Calculated properties

1. FeN (I4/mmm): PBEsol+DMFT electronic specific heat coefficient Cel/T 68.60 mJ/(mol K²)
2. Co7Ir (I4/mmm): PBEsol+DMFT electronic specific heat coefficient Cel/T 311.92 mJ/(mol K²)
3. tetragonal iron distannide (FeSn2) (P4/mmm, no. 123): PBEsol+DMFT electronic specific heat coefficient Cel/T 22.407 mJ/(mol K²)
4. orthorhombic IrCrTe (Cmcm, no. 63): PBEsol+DMFT electronic specific heat coefficient Cel/T 3.411 mJ/(mol K²)
5. tetragonal IrRu (P4/nmm, no. 129): PBEsol+DMFT electronic specific heat coefficient Cel/T 4.718 mJ/(mol K²)
6. tetragonal CoLuPO (P4/nmm, no. 129), +0.75% biaxial strain in the (001) plane: PBEsol+DMFT electronic specific heat coefficient Cel/T 9.348 mJ/(mol K²)
7. A15 niobium-tin (Nb3Sn) (Pm-3n, no. 223): PBEsol+DMFT electronic specific heat coefficient Cel/T 22.608 mJ/(mol K²); vs observed: Sommerfeld coefficient 54.8 mJ/(mol K²) (A15)
8. TaNiCo4 (F-43m): PBEsol+DMFT electronic specific heat coefficient Cel/T 63.90 mJ/(mol K²)
9. hexagonal Al2Rh3Ba (P6/mmm, no. 191), on the lattice of BaRh3Sn2: PBEsol+DMFT electronic specific heat coefficient Cel/T 8.478 mJ/(mol K²)
10. Ti3Co3RhAl (C2221): PBEsol+DMFT electronic specific heat coefficient Cel/T 37.128 mJ/(mol K²)
11. tetragonal Rh2Ir (I41/amd, no. 141): PBEsol+DMFT electronic specific heat coefficient Cel/T 9.291 mJ/(mol K²)
12. V (Pm-3n), (001) surface, 8.9 Å film: PBEsol+DMFT electronic specific heat coefficient Cel/T 6.400 mJ/(mol K²)
13. V2InO6 (C2/m), +2.25% biaxial strain in the (001) plane, other dimensions held: PBEsol+DMFT electronic specific heat coefficient Cel/T 19.737 mJ/(mol K²)
14. orthorhombic nickel digermanide (NiGe2) (Pnnm, no. 58), on the lattice of PtGe2: PBEsol+DMFT electronic specific heat coefficient Cel/T 3.954 mJ/(mol K²)
15. rhombohedral Ni3Co3Ru (R3m, no. 160), +0.75% biaxial strain in the (0001) plane: PBEsol+DMFT electronic specific heat coefficient Cel/T 97.02 mJ/(mol K²)
16. tetragonal HfV3CN3 (I4mm, no. 107): PBEsol+DMFT electronic specific heat coefficient Cel/T 27.280 mJ/(mol K²)